DFT results

compound & space group & method & remark & result \\
\hline
YAu & Cmcm & DFT-r2SCAN & - & cell volume V 190.3 Å³; number of formula units Z 4 \\
CsCr3OS4 & C2/m & DFT-r2SCAN & - & cell volume V (18 atoms) 379.3 Å³; volume per atom 21.07 Å³ \\
CsCl4F & C2/m & r2SCAN+rVV10 & - & cell volume V 385.1 Å³; number of formula units Z 2; volume per atom 32.09 Å³ \\
GaTaZr & P4/nmm & DFT (LDA) & - & cell volume V (Z = 2) 108.5 Å³; volume per atom 18.09 Å³ \\
Ti2HgO5 & P-1 & r2SCANh & - & cell volume V 153.3 Å³; number of formula units Z 1 \\
ReNaSiO6 & P-1 & DFT-r2SCAN & - & cell volume V 1065 Å³; number of formula units Z 8; volume per atom 14.79 Å³ \\
Ba3SiO & Imma & PET-OMAD-S (machine-learned potential) & - & cell volume V 594.6 Å³; number of formula units Z 4 \\
Fe2Mn3GeSi2 & Cmcm & DFT-r2SCAN & - & cell volume V 403.5 Å³; number of formula units Z 4; volume per atom 12.61 Å³ \\
Ba2YZrO6 & C2/m & MACE-MPA-0 (machine-learned potential) & - & cell volume V (20 atoms) 328.6 Å³ \\
GaFeMn2 & P4/mmm & WC & - & cell volume V 47.17 Å³; number of formula units Z 1 \\
In3SbTe6 & Pm & r2SCAN+D3(BJ) & - & cell volume V (Z = 1) 319.1 Å³ \\
Cu3W2Mo2YO12 & C2/m & MACE-MPA-0 (machine-learned potential) & - & cell volume V (Z = 2) 465.6 Å³ \\
Ag5YBa2S6 & C2/m & PET-MAD-S 1.6 (machine-learned potential) & - & cell volume V 653.8 Å³; number of atoms in the cell 28 \\
BiBr & C2/m & DFT (LDA) & - & cell volume V 520.8 Å³; number of formula units Z 8 \\
C10H4Br2N4S4 & P2_1/c & r2SCAN+D4 & - & cell volume V (48 atoms) 724.1 Å³ \\
Pt2Sn3 & R-3c & MACE-MPA-0 (machine-learned potential) & - & cell volume V (hexagonal axes, Z = 6) 706.9 Å³; volume per atom 23.56 Å³ \\
SrTiO3 & R3m & DFT-PBEsol & - & cell volume V (hexagonal axes) 177.7 Å³; number of formula units Z 3 \\
Sr2HfSnO6 & I4/m & PET-OMat-S (machine-learned potential) & - & cell volume V (Z = 2) 276.4 Å³ \\
WCrN2 & P3m1 & DFT-PBE & doubtful & cell volume V 74.37 Å³; number of atoms in the cell 8 \\
Bi2Ge3O9 & P6_3/m & DFT-PBE & - & cell volume V (28 atoms) 444.9 Å³ \\
AlIrBe4 & F-43m & MS0 & - & cell volume V (Z = 4) 225.2 Å³ \\
FeTc2B2 & P4/mbm & DFT-r2SCAN & - & cell volume V 101.2 Å³; number of atoms in the cell 10 \\
BiLa4P2Te & P2/m & DFT-PBEsol & - & cell volume V (Z = 1) 240.3 Å³ \\
VTiSi & P4/nmm & DFT (LDA) & - & cell volume V 82.64 Å³; number of atoms in the cell 6 \\